Simulation summary

Formula; Symmetry; Theory; Remark; Heat of formation [eV per atom]
La8Ni2Ru; C2/m; r2SCAN meta-GGA; -; -0.14
Pt2AuZn; Pmm2, No. 25; WC; doubtful: it includes the strain energy of another functional's geometry; -0.20
Sr2LaSbO6; P21/c; r2SCAN meta-GGA; -; -2.85
TlAlO2; Fd-3m; r2SCAN meta-GGA; -; -2.27
FrSc(SeO4)2; P-3; r2SCAN meta-GGA; -; -1.65
CuAuInAlSe4; I-4, No. 82; HSE06+D3; -; -0.54
PbMgSnS3; Imm2, No. 44; HSE06 hybrid DFT; -; -0.75
LaPd7Cu5; Imm2, No. 44; r2SCAN meta-GGA; -; -0.34
Cu2HgGeTe2Se2; Fmm2, No. 42; r²SCAN+rVV10; -; -0.19
C15 Laves phase CeIr2; -; r2SCAN meta-GGA; -; -0.82
Ti6IrCu; F4132; r2SCAN meta-GGA; -; -0.34
ScNaF4; P4/mmm, No. 123; SevenNet-0 (machine-learned potential); -; -3.50